DFT results

DFT-r2SCAN predicts that Mg2InGa2 in P4/mbm has a ρλ figure of merit along the worst transport axis of 11.0 ×10⁻¹⁶ Ω m².
DFT-r2SCAN gives Al3Zn4CuLa2 in P-4m2, #115 a ρλ figure of merit along the worst transport axis of 20.0 ×10⁻¹⁶ Ω m².
DFT-r2SCAN predicts that CuZrSi in P4/nmm, #129 has a ρλ figure of merit along the worst transport axis of 13.9 ×10⁻¹⁶ Ω m².
DFT-r2SCAN predicts that Au4LaBa in I-4m2, #119 has a ρλ figure of merit along the worst transport axis of 23.3 ×10⁻¹⁶ Ω m².